## rhombohedral Mg4Au3Ga (R-3m)
MS-PBEl results
unit cell volume (hexagonal axes, 24 atoms): 427.0 Å³

## trigonal NiZnAsBr (P3m1)
r²SCAN+rVV10 results
unit cell volume (80 atoms): 1478 Å³